Calculated properties

Compound	Space group	Functional	Result
intermetallic SmCuSn	P6₃/mmc, no. 194	r²SCAN	field gradient Vzz (Cu) 5.00 ×10²¹ V/m²; field gradient's asymmetry (Cu) 0.00; quadrupole coupling size (Cu) 26.6 MHz; highest NQR line (Cu) 13.3 MHz; field gradient Vzz (Sn) 1.44 ×10²¹ V/m²; field gradient's asymmetry (Sn) 0.00
intermetallic ScRu₅Al₄	P4/mmm, no. 123	r²SCAN	unscreened plasma energy of free electrons 6.38 eV; least unscreened plasma energy over polarisations 5.25 eV; lowest plasmon 2.06 eV; width of clear window above plasmon 0.00 eV; plasmonic quality −ε1/ε2 at 633 nm 0.61; sunlight absorbed by an opaque piece 35 %